Simulation summary

When ErS2Tl (space group R-3m) is calculated with r2SCAN+rVV10, the bulk modulus is 55 GPa.
When Ni4TaV (space group P4/mmm) is calculated with r²SCAN, the bulk modulus is 225 GPa.
When CaLaSi2 (space group Cmcm) is calculated with r²SCAN, the bulk modulus is 57 GPa.
Experiment gives KF (Fm-3m) a bulk modulus of 30.5 GPa (rocksalt, 293 K). We ran PBEsol on potassium fluoride (space group Fm-3m) and found that its bulk modulus is 33 GPa.
We ran PBEsol on AsCdNaO4 (space group I-4) and found that its bulk modulus is 35 GPa.
When Ba3Bi4 (space group Cmcm) is calculated with r2SCAN+rVV10, the bulk modulus is 34 GPa.
We ran r²SCAN on CuPd2Si4 (space group R-3m) and found that its bulk modulus is 142 GPa.
We ran r²SCAN on AlLaPd (space group P-62m) and found that its bulk modulus is 82 GPa.
When RbTlPdBr4 (space group Pmmm) is calculated with r2SCAN+rVV10, the bulk modulus is 16 GPa.
We ran PBEsol on AgCaMgY (space group F-43m) and found that its bulk modulus is 45 GPa.
We ran r²SCAN on Au2Ca3Mg (space group Immm) and found that its bulk modulus is 43 GPa.
When Sc2SeSi (space group R-3m) is calculated with r2SCAN+rVV10, the bulk modulus is 82 GPa.